| Compound | Symmetry | Theory | Remark | Result |
|---|---|---|---|---|
| cesium zirconate | #63 | r²SCAN | - | unit-cell volume (Z = 4) 522.5 Å³ |
| PSe2SiY4 | #10 | r²SCAN | - | cell volume (8 atoms) 193.3 Å³ |
| TiRhAgSn | F-43m | LAK | - | cell volume V 281.6 Å³; number of atoms in the cell 16 |
| cubic strontium zirconate | #221 | MACE-MPA-0+D3(BJ) (machine-learned potential) | - | cell volume (5 atoms) 72.73 Å³ |
| Hg2SbPO4I2 | Pm | HSE06+D3 | - | unit-cell volume (Z = 1) 223.7 Å³ |
| NbS3Sc | #148 | PET-OMAD-S (machine-learned potential) | - | unit-cell volume (hexagonal axes, Z = 6) 574.5 Å³ |
| Al3Mn5 | #229 | HSE | - | unit cell volume 250.7 Å³; number of formula units Z 2 |
| CdINZn | #160 | GGA-PBE | - | unit cell volume (hexagonal axes, Z = 3) 238.4 Å³ |
| niobium | #166 | vdW-DF3-opt1 | - | volume of the conventional unit cell (hexagonal axes, 3 atoms) 52.84 Å³; volume per atom 17.61 Å³ |
| YSc2InN4 | P4/mmm | PET-MAD-S 1.6 (machine-learned potential) | - | unit cell volume 100.6 Å³; number of atoms in the cell 8 |
| orthorhombic antimony trisulfide | - | B3LYP | - | volume of the unit cell (20 atoms) 615.2 Å³ |
| CuPdTe3 | P-3m1 | r2SCAN+rVV10 | - | unit-cell volume 1697 Å³; number of atoms in the cell 70; volume per atom 24.24 Å³ |
| Ba2NiPd3Sb4 | #115 | r²SCAN | - | volume of the unit cell 240.6 Å³; number of atoms in the cell 10; volume per atom 24.06 Å³ |
| MgHfTa2O8 | P2 | GGA-PBE | - | cell volume V 142.1 Å³; number of atoms in the cell 12 |
| FeLaO2S | #123 | GGA-PBE | - | cell volume V (Z = 1) 72.53 Å³ |
| MoNiCuAl | F-43m | r²SCAN | - | unit cell volume (16 atoms) 208.5 Å³ |
| C15H13ClN2O2 | #2 | r2SCAN+rVV10 | - | cell volume 640.2 Å³; number of atoms in the cell 66; volume per atom 9.700 Å³ |
| FeCoPdNi | Pmmm | GGA-PBE | - | unit cell volume (4 atoms) 49.34 Å³ |
| C2SeTi4Zr | #187 | r²SCAN | - | volume of the conventional unit cell (Z = 1) 116.8 Å³; volume per atom 14.60 Å³ |
| Hf16O48TiZn15 | #1 | r²SCAN | - | unit-cell volume (Z = 1) 940.8 Å³ |
| AgCuZnSiTe4 | Pc | HSE | - | volume of the unit cell (16 atoms) 455.7 Å³ |
| Ba2CuIn | Fm-3m | HSE | - | unit cell volume 579.0 Å³; number of atoms in the cell 16 |
| CdPb4Te5 | #139 | GGA-PBEsol | - | unit cell volume (20 atoms) 644.7 Å³ |
| rock-salt manganese sulfide | - | GGA-PBE | not the ground state | unit cell volume (8 atoms) 133.2 Å³ |